Simulation summary

With r2SCAN+rVV10 with HSE06 band edges, we obtain for V on Zn's site in HgZn2Se3 in Cc (site 4a at 0.0 0.42 0.0) (remark: further charges may be stable) a charge-state transition level (0/+) referenced to the VBM of 1.30 eV and a donor ionization energy (0/+) of 0.14 eV.